{"compound": "PbBrCl3", "space_group": "P21/c", "method": "r2SCAN+rVV10", "density [g/cm³]": 4.64, "energy above competing phases [meV/atom]": 32, "cohesive energy [eV/atom]": 2.60}
{"compound": "rock-salt LaAs", "method": "r2SCAN meta-GGA", "density [g/cm³]": 5.956, "mean distance to the nearest neighbour [Å]": 3.101, "lattice constant a [Å]": 6.201, "mean distance from the As site to its 6 nearest neighbours [Å]": 3.101, "experiment": "a = 6.13 Å (NaCl type (B1))"}
{"compound": "Au3Mn4CaO12", "space_group": "Im-3", "method": "r2SCAN+U", "density [g/cm³]": 8.12, "energy above competing phases [meV/atom]": 37, "states at Fermi level [per eV per atom]": 0.12}
{"compound": "Bi2Ge3Te6", "space_group": "R-3m", "method": "r2SCAN+D4", "density [g/cm³]": 6.96, "energy above competing phases [meV/atom]": 53, "experiment": "density 7.111 g/cm³ (trigonal, calculated from lattice parameters)"}
{"compound": "Pr2Si", "space_group": "R-3m", "method": "r2SCAN meta-GGA", "density [g/cm³]": 5.09, "states at Fermi level [per eV per atom]": 0.482}
{"compound": "antiperovskite PtCr3N", "system": "spin polarization neglected", "method": "r2SCAN+rVV10", "density [g/cm³]": 11.07, "cohesive energy [eV/atom]": 4.65, "states at Fermi level [per eV per atom]": 1.352}
{"compound": "LiLuCl4", "space_group": "P2/c", "method": "r2SCAN+D4", "density [g/cm³]": 3.80, "energy above competing phases [meV/atom]": 8}
{"compound": "LiKRbP", "space_group": "P-3m1", "method": "r2SCAN+rVV10", "density [g/cm³]": 2.34, "energy above competing phases [meV/atom]": 65, "cohesive energy [eV/atom]": 2.17}